DFT-r2SCAN run on HoCuS2 (Pnma) finished: ⟨ħω_LO⟩ = 33 meV
SevenNet-0 (machine-learned potential) run on YLiRb2I6 (Fm-3m, no. 225) finished: average volume per atom = 43 Å³ per atom